First-principles data

r²SCAN+rVV10 predicts that the (11-20) surface of wurtzite mercury(II) selenide (outermost layer HgSe, subsurface HgSe) has a Hg surface-atom displacement along the outward normal, referenced to the slab center of -0.54 Å and a Se surface-atom displacement along the outward normal, referenced to the slab center of 0.19 Å. r2SCAN meta-GGA predicts that the (10-12) surface of titanium aluminium carbide 312 (Ti3AlC2) (P6_3/mmc, No. 194) (outermost layer a half layer of Al2C2, subsurface Ti) has an Al surface-atom displacement along the outward normal, referenced to the slab center of -0.36 Å and a C surface-atom displacement along the outward normal, referenced to the slab center of -0.25 Å. r²SCAN+U predicts that the (100) surface of beta-manganese(II) tetraborate (outermost layer O, subsurface B) has an O surface-atom displacement along the outward normal, referenced to the slab center of 0.05 Å. r2SCAN meta-GGA predicts that the (001) surface of SrSi6 (Cmcm, No. 63) (outermost layer a half layer of Sr, subsurface Si) has a Sr surface-atom displacement along the outward normal, referenced to the slab center of -0.10 Å. r²SCAN+rVV10 gives the (100) surface of tellurium (Te) (C2/m, No. 12) (outermost layer a half layer of Te, subsurface Te and Te) a Te surface-atom displacement along the outward normal, referenced to the slab center of -0.35 Å. r²SCAN+U gives the (001) surface of MgFeSi2O6 (C2/c) (ending in O over O, O and Si) an O surface-atom displacement along the outward normal, referenced to the slab center of -0.40 Å. r2SCAN meta-GGA gives the (01-15) surface of Sr2Ca(PO4)2 (R-3m, No. 166) (outermost layer O, subsurface 2 O) an O surface-atom displacement along the outward normal, referenced to the slab center of 0.14 Å. r2SCAN meta-GGA predicts that the (100) surface of In3SeS3 (I-43m) (ending in In3SeS2 over S) has a Se surface-atom displacement along the outward normal, referenced to the slab center of 0.79 Å and a S surface-atom displacement along the outward normal, referenced to the slab center of 0.02 Å. r2SCAN meta-GGA predicts that the (100) surface of Ti5RhSb2 (I4/mcm, No. 140) (outermost layer Ti, subsurface Sb) has a Ti surface-atom displacement along the outward normal, referenced to the slab center of -0.29 Å. r2SCAN meta-GGA gives the (101) surface of chalcopyrite BeSnAs2 (I-42d) (ending in half a plane of As over Sn) an As surface-atom displacement along the outward normal, referenced to the slab center of -0.30 Å. r2SCAN meta-GGA gives the (310) surface of Zr8C2N3 (C2/m) (ending in Zr over half a plane of Zr and N) a Zr surface-atom displacement along the outward normal, referenced to the slab center of -0.28 Å. r²SCAN+U predicts that the (110) surface of W(PO4)F (C2/c) (ending in half a plane of W over F) has a W surface-atom displacement along the outward normal, referenced to the slab center of -1.08 Å. r2SCAN meta-GGA predicts that the (011) surface of orthorhombic indium orthovanadate (outermost layer 2 O, subsurface 2 O and V) has an O surface-atom displacement along the outward normal, referenced to the slab center of -0.08 Å. r²SCAN+U gives the (001) surface of CsTiF4 (P4/nmm, No. 129) (outermost layer a half layer of Cs, subsurface Cs) a Cs surface-atom displacement along the outward normal, referenced to the slab center of -0.58 Å.